Computed values

orthorhombic CdF2·H2O [No. 36] | r2SCAN+rVV10 | m_h* (DOS): 6.0 m_e | VB effective density of states at room temperature: 3.7e+20 cm^-3 | energy offset between the first and second valence bands: 0.31 eV
C14H8AgN5 [C2/c] | r2SCAN+rVV10 | m_h* (DOS): 8.7 m_e | VB effective density of states at room temperature: 6.4e+20 cm^-3 | energy offset between the first and second valence bands: 0.00 eV